DFT results

Crystal	Symmetry	Theory	Remark	Result
Na4Be4AsP3	Imm2	PET-MAD-S 1.6 (machine-learned potential)	-	volume of the conventional unit cell 419.1 Å³; number of formula units Z 2
Pd3AgSe	Pa-3	DFT (r2SCAN)	-	volume of the unit cell (40 atoms) 657.6 Å³; volume per atom 16.44 Å³
RuCuAl2	R3m	OFR2	-	volume of the conventional unit cell (hexagonal axes) 163.8 Å³; number of atoms in the cell 12
Ba2ZrTiO6	Fm-3m	DFT (PBE)	-	volume of the conventional unit cell (40 atoms) 561.5 Å³
delafossite CuGaO2	-	r²SCANh	-	unit cell volume (hexagonal axes, 12 atoms) 129.7 Å³
PbZrO4	I4_1/a	HSEsol	-	cell volume 281.0 Å³; number of atoms in the cell 24
ZrSi2O6	C222	DFT (PBEsol)	-	cell volume V 309.3 Å³; number of atoms in the cell 18
AgIn2Br7	R-3m	SevenNet-0 (machine-learned potential)	-	unit-cell volume (hexagonal axes) 916.9 Å³; number of formula units Z 3; volume per atom 30.56 Å³
TaTi4N5	P-6m2	DFT (PBEsol)	-	volume of the unit cell 97.99 Å³; number of atoms in the cell 10
Zr2TaC	P6_3/mmc	SevenNet-0 (machine-learned potential)	-	unit-cell volume (8 atoms) 136.5 Å³
RuPt2NiSi2	R-3m	DFT-LDA	-	unit-cell volume (hexagonal axes) 257.3 Å³; number of atoms in the cell 18
LaPt4Si	Cmmm	MACE-MPA-0 (machine-learned potential)	-	cell volume 219.8 Å³; number of formula units Z 2
K2SeO	P-6m2	DFT (PBE)	-	cell volume V 219.9 Å³; number of atoms in the cell 8
Hf6RuS	P-1	DFT (PBEsol)	-	unit cell volume 157.4 Å³; number of formula units Z 1; volume per atom 19.67 Å³
Ca2HfVN4	P2/m	hybrid DFT (HSE06)	doubtful: a missing or small moment may come from starting with too little spin, or none	unit cell volume 94.53 Å³; number of formula units Z 1; volume per atom 11.82 Å³
Pt2GeSi	Pmma	DFT (PBE)	-	unit cell volume 125.0 Å³; number of formula units Z 2
ZrCo6Ge4Si2	P-6m2	PET-OMat-S (machine-learned potential)	-	volume of the unit cell 167.1 Å³; number of atoms in the cell 13; volume per atom 12.85 Å³
Cs4Li2PBi	Amm2	DFT (PBEsol)	-	unit cell volume (16 atoms) 617.3 Å³
Y4SeS4	P-1	DFT (r2SCAN)	-	conventional cell volume 219.2 Å³; number of atoms in the cell 9
HgZn6Se7	R3m	DFT (r2SCAN)	-	unit cell volume (hexagonal axes, 42 atoms) 992.3 Å³
C16H10O4S10	P-1	rev-vdW-DF2	-	volume of the conventional unit cell 1065 Å³; number of atoms in the cell 80; volume per atom 13.31 Å³
Cu2CoGaSe4	I-42m	DFT (PBEsol)	-	cell volume 327.4 Å³; number of formula units Z 2
LaAsTe	Pnma	PET-OMat-S+D3(BJ) (machine-learned potential)	-	unit-cell volume 331.9 Å³; number of formula units Z 4
NaBa2O6At	Fm-3m	DFT (r2SCAN)	-	conventional cell volume 611.8 Å³; number of formula units Z 4
BaP	P-6m2	DFT (PBEsol)	-	unit cell volume (Z = 2) 128.9 Å³; volume per atom 32.23 Å³
In2CrZr2S6	C2/m	DFT (r2SCAN)	-	unit cell volume 522.7 Å³; number of atoms in the cell 22
ScIrCo2	P4/mmm	DFT (PBEsol)	-	cell volume (Z = 1) 51.61 Å³
AgAlSe2	R-3m	PET-OMat-S+D3(BJ) (machine-learned potential)	-	cell volume (hexagonal axes, 12 atoms) 272.7 Å³
α-WO3	P4/ncc	revPBE	-	cell volume (Z = 4) 233.5 Å³
BiTeBr	P3m1	r²SCAN+rVV10	-	volume of the unit cell (Z = 1) 105.2 Å³
C15 ZrCo2	-	EAM (force field)	-	volume of the unit cell 333.0 Å³; number of formula units Z 8
MgSnN2	P4/mmm	DFT (r2SCAN)	-	volume of the conventional unit cell 44.16 Å³; number of atoms in the cell 4